crystal	symmetry	system	theory	remark	result
orthorhombic SrPd₅Sn₃	Cmcm	-	DFT (r2SCAN)	-	energy above the convex hull 40 meV atom⁻¹; cohesion energy 4.17 eV atom⁻¹; DOS at the Fermi level 0.44 per eV per atom; band value of the electronic specific heat coefficient 9.36 mJ/(mol K²); ρ_calc 8.49 g/cc; formation energy with SOC -0.603 eV atom⁻¹
(110)-oriented orthorhombic Co₄Ni₃ surface	Immm	4.0 Å film	PBEsol+DMFT	-	coefficient of the T-linear term in the electronic heat capacity 200.97 mJ/(mol K²)
La4Ge2SeS	P2/m	-	r2SCAN+rVV10	-	energy above the convex hull 28 meV atom⁻¹; cohesion energy 5.55 eV atom⁻¹; DOS at the Fermi level 0.17 per eV per atom; band value of the electronic specific heat coefficient 3.28 mJ/(mol K²); ρ_calc 5.81 g/cc
monoclinic Nb₂S₂SeTe	Pm	-	PBEsol+DMFT	-	coefficient of the T-linear term in the electronic heat capacity 12.678 mJ/(mol K²)
cubic MgZrNiCu	F4̄3m	-	DFT (r2SCAN)	-	energy above the convex hull 59 meV atom⁻¹; cohesion energy 4.21 eV atom⁻¹; DOS at the Fermi level 0.77 per eV per atom; band value of the electronic specific heat coefficient 7.24 mJ/(mol K²); ρ_calc 6.37 g/cc
amorphous Zr54Hf38Ba8 oxynitride with 25% N	-	-	r2SCAN+rVV10	a learned potential made the glass	vibrational contribution to the entropy at 300 K 2.47 k_B per atom; zero-point energy 66.2 meV atom⁻¹
rhombohedral Mg₂SSe	R3̄m	-	PET-OMAD-S (machine-learned potential)	-	entropy at 298.15 K 118.04 J/(mol K)
orthorhombic La₂AgAl₅	Cmcm	-	DFT (r2SCAN)	-	energy above the convex hull 80 meV atom⁻¹; cohesion energy 4.00 eV atom⁻¹; DOS at the Fermi level 0.55 per eV per atom; band value of the electronic specific heat coefficient 10.32 mJ/(mol K²); ρ_calc 4.83 g/cc
orthorhombic SrRhIrGe₂	F222	-	PBEsol+DMFT	-	coefficient of the T-linear term in the electronic heat capacity 3.050 mJ/(mol K²)
tetragonal La₆PdAg	I4/mmm	-	DFT (r2SCAN)	-	energy above the convex hull 43 meV atom⁻¹; cohesion energy 4.07 eV atom⁻¹; DOS at the Fermi level 1.24 per eV per atom; band value of the electronic specific heat coefficient 23.44 mJ/(mol K²); ρ_calc 6.79 g/cc
rhombohedral FeCo	R3̄m	-	PBEsol+DMFT	-	coefficient of the T-linear term in the electronic heat capacity 19.356 mJ/(mol K²)
trigonal Cu₃PtNi₂	P3m1	-	PBEsol+DMFT	-	coefficient of the T-linear term in the electronic heat capacity 36.252 mJ/(mol K²)
76ZrO2–15SiO2–9SrO glass (mol%)	-	-	r2SCAN+rVV10	a learned potential made the glass	vibrational contribution to the entropy at 300 K 2.24 k_B per atom; zero-point energy 72.3 meV atom⁻¹
monoclinic SrEu₂NpO₆	C2/m	-	DFT (r2SCAN)	-	energy above the convex hull 85 meV atom⁻¹; cohesion energy 6.01 eV atom⁻¹; DOS at the Fermi level 1.01 per eV per atom; band value of the electronic specific heat coefficient 23.8 mJ/(mol K²); ρ_calc 7.47 g/cc; formation energy with SOC -3.276 eV atom⁻¹
tetragonal Zr₂PtBe₂	P4/mbm	-	DFT (r2SCAN)	-	energy above the convex hull 0.0 meV atom⁻¹; cohesion energy 5.58 eV atom⁻¹; DOS at the Fermi level 0.61 per eV per atom; band value of the electronic specific heat coefficient 7.20 mJ/(mol K²); ρ_calc 8.69 g/cc; formation energy with SOC -0.656 eV atom⁻¹
GeSbBr8	P-1	-	PET-MAD, harmonic, on a structure that the potential relaxed and DFT didn't	-	MLIP ratio of the top to the bottom of the first phonon gap (1 if gapless) 1.73; zero-point vibrational energy (ZPVE) from a machine-learning interatomic potential 20.5 meV atom⁻¹; vibrational contribution to the entropy at T = 298 K (ML potential) 504 J/(mol K)